First-principles data

InAs1−xSbx (x = 0.125)/GaSb heterojunction on GaSb(001) by HSE06 with spin–orbit coupling => band offset CBM(GaSb) − CBM(InAs0.875Sb0.125) 0.869 eV, band offset VBM(InAs0.875Sb0.125) − VBM(GaSb) -0.415 eV, calculated energy gap of InAs0.875Sb0.125 0.135 eV, calculated energy gap of GaSb 0.589 eV
AlAs1−xPx (x = 0.1875)/Al0.9375Ga0.0625As0.5625P0.4375 heterojunction on GaAs(110) by HSE06 with spin–orbit coupling => band offset CBM(Al0.9375Ga0.0625As0.5625P0.4375) − CBM(AlAs0.8125P0.1875) -0.041 eV, band offset VBM(AlAs0.8125P0.1875) − VBM(Al0.9375Ga0.0625As0.5625P0.4375) 0.045 eV, calculated energy gap of AlAs0.8125P0.1875 1.986 eV, calculated energy gap of Al0.9375Ga0.0625As0.5625P0.4375 1.991 eV
InxGa1−xAs (x = 0.5)/AlAs heterojunction on In0.49Ga0.51As(001) by HSE06 with spin–orbit coupling => band offset CBM(AlAs) − CBM(In0.5Ga0.5As) 0.571 eV, band offset VBM(In0.5Ga0.5As) − VBM(AlAs) 0.417 eV, calculated energy gap of In0.5Ga0.5As 0.683 eV, calculated energy gap of AlAs 1.67 eV
GaAs1−xSbx (x = 0.3125)/InxGa1−xAs (x = 0.1875) heterojunction on In0.25Al0.75As(001) by HSE06 with spin–orbit coupling => band offset CBM(In0.1875Ga0.8125As) − CBM(GaAs0.6875Sb0.3125) -0.244 eV, band offset VBM(GaAs0.6875Sb0.3125) − VBM(In0.1875Ga0.8125As) 0.309 eV, calculated energy gap of GaAs0.6875Sb0.3125 0.834 eV, calculated energy gap of In0.1875Ga0.8125As 0.900 eV
AlxGa1−xP (x = 0.25)/Al0.6875Ga0.3125As0.4375P0.5625 heterojunction on GaAs0.5P0.5(001) by HSE06 with spin–orbit coupling => band offset CBM(Al0.6875Ga0.3125As0.4375P0.5625) − CBM(Al0.25Ga0.75P) -0.0296 eV, band offset VBM(Al0.25Ga0.75P) − VBM(Al0.6875Ga0.3125As0.4375P0.5625) 0.0696 eV, calculated energy gap of Al0.25Ga0.75P 2.01 eV, calculated energy gap of Al0.6875Ga0.3125As0.4375P0.5625 2.05 eV
InAs1−xPx (x = 0.5625)/InAs heterojunction on GaSb(001) by HSE06 with spin–orbit coupling => band offset CBM(InAs) − CBM(InAs0.4375P0.5625) -0.260 eV, band offset VBM(InAs0.4375P0.5625) − VBM(InAs) -0.122 eV, calculated energy gap of InAs0.4375P0.5625 0.645 eV, calculated energy gap of InAs 0.263 eV
ZnS1−xTex (x = 0.25)/Ge heterojunction on GaAs(110) by HSE06 with spin–orbit coupling (remark: this method failed a lab check: barrier for electrons) => band offset CBM(Ge) − CBM(ZnS0.75Te0.25) -0.043 eV
AlxGa1−xAs (x = 0.3125)/GaAs heterojunction on GaAs(110) by HSE06 with spin–orbit coupling => band offset CBM(GaAs) − CBM(Al0.3125Ga0.6875As) -0.236 eV, band offset VBM(Al0.3125Ga0.6875As) − VBM(GaAs) -0.179 eV, calculated energy gap of Al0.3125Ga0.6875As 1.719 eV, calculated energy gap of GaAs 1.304 eV
In0.5625Al0.0625Ga0.375As/In0.5625Al0.3125Ga0.125P heterojunction on InP(001) by HSE06 with spin–orbit coupling => band offset CBM(In0.5625Al0.3125Ga0.125P) − CBM(In0.5625Al0.0625Ga0.375As) 0.689 eV, band offset VBM(In0.5625Al0.0625Ga0.375As) − VBM(In0.5625Al0.3125Ga0.125P) 0.414 eV, calculated energy gap of In0.5625Al0.0625Ga0.375As 0.691 eV, calculated energy gap of In0.5625Al0.3125Ga0.125P 1.79 eV
Si1−xGex (x = 0.875)/Si heterojunction on Si0.5Ge0.5(001) by HSE06 with spin–orbit coupling => band offset CBM(Si) − CBM(Si0.125Ge0.875) -0.641 eV, band offset VBM(Si0.125Ge0.875) − VBM(Si) 0.657 eV, calculated energy gap of Si0.125Ge0.875 0.777 eV, calculated energy gap of Si 0.793 eV
LaScO3/CaZr0.5Hf0.5O3 on LaScO3(001) by a dielectric-dependent hybrid with spin–orbit coupling (remark: this method failed a lab check: barrier for electrons) => band offset CBM(CaZr0.5Hf0.5O3) − CBM(LaScO3) -0.349 eV
In0.875Ga0.125As0.75P0.25/In0.5Al0.4375Ga0.0625As heterojunction on In0.5625Al0.4375As(001) by HSE06 with spin–orbit coupling => band offset CBM(In0.5Al0.4375Ga0.0625As) − CBM(In0.875Ga0.125As0.75P0.25) 0.467 eV, band offset VBM(In0.875Ga0.125As0.75P0.25) − VBM(In0.5Al0.4375Ga0.0625As) 0.201 eV, calculated energy gap of In0.875Ga0.125As0.75P0.25 0.606 eV, calculated energy gap of In0.5Al0.4375Ga0.0625As 1.274 eV
In0.625Al0.25Ga0.125As/In0.25Ga0.75As0.25Sb0.75 on InP(001) by HSE06 with spin–orbit coupling => band offset CBM(In0.25Ga0.75As0.25Sb0.75) − CBM(In0.625Al0.25Ga0.125As) 0.323 eV, band offset VBM(In0.625Al0.25Ga0.125As) − VBM(In0.25Ga0.75As0.25Sb0.75) -0.844 eV, calculated energy gap of In0.625Al0.25Ga0.125As 0.924 eV, calculated energy gap of In0.25Ga0.75As0.25Sb0.75 0.403 eV
NaSbO3/SrGeO3 heterojunction on NaSbO3(001) by a dielectric-dependent hybrid with spin–orbit coupling (remark: this method failed a lab check: barrier for electrons) => band offset CBM(SrGeO3) − CBM(NaSbO3) -0.390 eV
InxGa1−xAs (x = 0.25)/Al0.0625Ga0.9375As0.75P0.25 heterojunction on GaAs(001) by HSE06 with spin–orbit coupling => band offset CBM(Al0.0625Ga0.9375As0.75P0.25) − CBM(In0.25Ga0.75As) 0.402 eV, band offset VBM(In0.25Ga0.75As) − VBM(Al0.0625Ga0.9375As0.75P0.25) 0.216 eV, calculated energy gap of In0.25Ga0.75As 0.950 eV, calculated energy gap of Al0.0625Ga0.9375As0.75P0.25 1.57 eV
AlP/AlxGa1−xP (x = 0.5) heterojunction on GaP(001) by HSE06 with spin–orbit coupling => band offset CBM(Al0.5Ga0.5P) − CBM(AlP) 0.312 eV, band offset VBM(AlP) − VBM(Al0.5Ga0.5P) -0.304 eV, calculated energy gap of AlP 2.20 eV, calculated energy gap of Al0.5Ga0.5P 2.21 eV
AlxGa1−xAs (x = 0.875)/AlAs1−xPx (x = 0.5625) heterojunction on GaAs(001) by HSE06 with spin–orbit coupling => band offset CBM(AlAs0.4375P0.5625) − CBM(Al0.875Ga0.125As) -0.331 eV, band offset VBM(Al0.875Ga0.125As) − VBM(AlAs0.4375P0.5625) 0.268 eV, calculated energy gap of Al0.875Ga0.125As 1.965 eV, calculated energy gap of AlAs0.4375P0.5625 1.902 eV
La0.5Y0.5Ga0.25In0.75O3/LaScO3 heterojunction on La0.5Y0.5Ga0.25In0.75O3(001) by a dielectric-dependent hybrid with spin–orbit coupling (remark: this method failed a lab check: barrier for electrons) => band offset CBM(LaScO3) − CBM(La0.5Y0.5Ga0.25In0.75O3) 1.118 eV
In0.625Al0.375As0.3125P0.6875/InxGa1−xAs (x = 0.3125) heterojunction on GaAs(001) by HSE06 with spin–orbit coupling => band offset CBM(In0.3125Ga0.6875As) − CBM(In0.625Al0.375As0.3125P0.6875) -0.499 eV, band offset VBM(In0.625Al0.375As0.3125P0.6875) − VBM(In0.3125Ga0.6875As) -0.521 eV, calculated energy gap of In0.625Al0.375As0.3125P0.6875 1.898 eV, calculated energy gap of In0.3125Ga0.6875As 0.878 eV
β-AlInxGa1−xO3 (x = 0.5)/β-(AlxIn1−x)2O3 (x = 0.75) heterojunction on β-AlIn0.5Ga0.5O3(010) by a dielectric-dependent hybrid with spin–orbit coupling => band offset CBM(β-Al1.5In0.5O3) − CBM(β-AlIn0.5Ga0.5O3) 0.728 eV, calculated energy gap of β-AlIn0.5Ga0.5O3 5.136 eV, calculated energy gap of β-Al1.5In0.5O3 6.024 eV
Cd0.125Mg0.875S/MgS on ZnSe(001) by HSE06 with spin–orbit coupling => band offset CBM(MgS) − CBM(Cd0.125Mg0.875S) 0.297 eV, band offset VBM(Cd0.125Mg0.875S) − VBM(MgS) 0.193 eV, calculated energy gap of Cd0.125Mg0.875S 4.050 eV, calculated energy gap of MgS 4.539 eV
GaP/Al0.625Ga0.375As0.25P0.75 heterojunction on GaP(001) by HSE06 with spin–orbit coupling => band offset CBM(Al0.625Ga0.375As0.25P0.75) − CBM(GaP) -0.383 eV, band offset VBM(GaP) − VBM(Al0.625Ga0.375As0.25P0.75) 0.132 eV, calculated energy gap of GaP 2.218 eV, calculated energy gap of Al0.625Ga0.375As0.25P0.75 1.968 eV
Si0.21875Ge0.78125/Si0.40625Ge0.59375 on Ge(001) by HSE06 with spin–orbit coupling => band offset CBM(Si0.40625Ge0.59375) − CBM(Si0.21875Ge0.78125) -0.206 eV, band offset VBM(Si0.21875Ge0.78125) − VBM(Si0.40625Ge0.59375) 0.103 eV, calculated energy gap of Si0.21875Ge0.78125 0.813 eV, calculated energy gap of Si0.40625Ge0.59375 0.710 eV
Zn0.125Cd0.875S/ZnSe0.6875Te0.3125 on CdS(001) by HSE06 with spin–orbit coupling => band offset CBM(ZnSe0.6875Te0.3125) − CBM(Zn0.125Cd0.875S) 0.646 eV, band offset VBM(Zn0.125Cd0.875S) − VBM(ZnSe0.6875Te0.3125) -0.986 eV, calculated energy gap of Zn0.125Cd0.875S 2.143 eV, calculated energy gap of ZnSe0.6875Te0.3125 1.803 eV
In0.3125Ga0.6875As0.25Sb0.75/AlxGa1−xSb (x = 0.0625) heterojunction on GaSb(001) by HSE06 with spin–orbit coupling => band offset CBM(Al0.0625Ga0.9375Sb) − CBM(In0.3125Ga0.6875As0.25Sb0.75) 0.373 eV, band offset VBM(In0.3125Ga0.6875As0.25Sb0.75) − VBM(Al0.0625Ga0.9375Sb) -0.0464 eV, calculated energy gap of In0.3125Ga0.6875As0.25Sb0.75 0.313 eV, calculated energy gap of Al0.0625Ga0.9375Sb 0.640 eV
In0.125Ga0.875As0.4375P0.5625/ZnxCd1−xS (x = 0.375) heterojunction on GaAs(110) by HSE06 with spin–orbit coupling (remark: this method failed a lab check: barrier for electrons) => band offset CBM(Zn0.375Cd0.625S) − CBM(In0.125Ga0.875As0.4375P0.5625) -0.430 eV
KNbO3/CaxPb1−xSnO3 (x = 0.5) heterojunction on SrTiO3(001) by a dielectric-dependent hybrid with spin–orbit coupling (remark: this method failed a lab check: barrier for electrons) => band offset CBM(Ca0.5Pb0.5SnO3) − CBM(KNbO3) 1.466 eV
AlxGa1−xN (x = 0.6875)/GaN heterojunction on In0.0625Al0.9375N(0001) by HSE06 with spin–orbit coupling => band offset CBM(GaN) − CBM(Al0.6875Ga0.3125N) -0.844 eV, calculated energy gap of Al0.6875Ga0.3125N 4.74 eV, calculated energy gap of GaN 3.30 eV
GaAs1−xSbx (x = 0.5625)/Al0.25Ga0.75As0.5Sb0.5 heterojunction on InP(001) by HSE06 with spin–orbit coupling => band offset CBM(Al0.25Ga0.75As0.5Sb0.5) − CBM(GaAs0.4375Sb0.5625) 0.177 eV, band offset VBM(GaAs0.4375Sb0.5625) − VBM(Al0.25Ga0.75As0.5Sb0.5) 0.190 eV, calculated energy gap of GaAs0.4375Sb0.5625 0.693 eV, calculated energy gap of Al0.25Ga0.75As0.5Sb0.5 1.06 eV
HgxZn1−xTe (x = 0.4375)/Cd0.875Mg0.125Se0.375Te0.625 heterojunction on CdTe(110) by HSE06 with spin–orbit coupling => band offset CBM(Cd0.875Mg0.125Se0.375Te0.625) − CBM(Hg0.4375Zn0.5625Te) 0.182 eV, band offset VBM(Hg0.4375Zn0.5625Te) − VBM(Cd0.875Mg0.125Se0.375Te0.625) 0.438 eV, calculated energy gap of Hg0.4375Zn0.5625Te 0.485 eV, calculated energy gap of Cd0.875Mg0.125Se0.375Te0.625 1.11 eV
Al0.75Ga0.25As0.25Sb0.75/GaSb heterojunction on GaSb(001) by HSE06 with spin–orbit coupling => band offset CBM(GaSb) − CBM(Al0.75Ga0.25As0.25Sb0.75) -0.319 eV, band offset VBM(Al0.75Ga0.25As0.25Sb0.75) − VBM(GaSb) -0.405 eV, calculated energy gap of Al0.75Ga0.25As0.25Sb0.75 1.31 eV, calculated energy gap of GaSb 0.589 eV
Al0.8125Ga0.1875As/In0.125Al0.875As0.9375Sb0.0625 on Al0.8125Ga0.1875As(001) by HSE06 with spin–orbit coupling => band offset CBM(In0.125Al0.875As0.9375Sb0.0625) − CBM(Al0.8125Ga0.1875As) -0.097 eV, band offset VBM(Al0.8125Ga0.1875As) − VBM(In0.125Al0.875As0.9375Sb0.0625) -0.163 eV, calculated energy gap of Al0.8125Ga0.1875As 1.983 eV, calculated energy gap of In0.125Al0.875As0.9375Sb0.0625 1.723 eV